Computed values

At the PBEsol level, cubic gallium arsenide (-1.2% uniaxial strain along [110]) shows a crystallographic density Dx of 5.248 g/cm³, an avg. NN distance rNN of 2.455 angstrom, a distance from arsenic to the closest atom in its first coordination shell of 2.455 angstrom, a distance from arsenic to the furthest atom in its first coordination sphere of 2.463 angstrom and an avg. transverse strain εT of 0.289 %. As measured, unstrained GaAs (zincblende, F-43m) has a density of 5.32 g/cm³ (300 K).